First-principles data

LiMgHf2Ge2 (P-4m2) was studied in GGA-PBE, where its total magnetic moment per atom equals 0.0 Bohr magnetons per atom.
hexagonal LaPtPb (P6₃/mmc) was studied in r²SCAN, where its ρ equals 11.79 g/cm3, its E_compound − E_competing phases equals 105 meV atom⁻¹, its cohesive energy (E_coh) equals 5.05 eV atom⁻¹ and its electronic DOS g(E_F) equals 0.48 per eV per atom.
Within r2SCAN+U+rVV10, rhombohedral CrMoCl₆ (R3̄) is found to have a total magnetic moment per atom of 0.8 Bohr magnetons per atom.
tetragonal Al₂PSb (P4̄m2) (uniaxially strained by -1% along [100]) was studied in PET-OMat-S (machine-learned potential), where its volume equals 25 Å^3/atom.